crystal	symmetry	system	method	result
Ba$_{2}$Nb$_{2}$O$_{7}$	Cmc2$_{1}$	vacancy on the Ba sublattice, Wyckoff position 4a (0, 0.05, 0)	r2SCAN with HSE06 band edges	unpaired electrons (charge +2) 0.00; unpaired electrons (charge +1) 1; unpaired electrons (charge 0) 0.00; unpaired electrons (charge -2) 0.00
In(NH$_{3}$)(NH$_{2}$)F$_{2}$	P2$_{1}$/c	-	r2SCAN+rVV10	calculated least direct gap 4.20 eV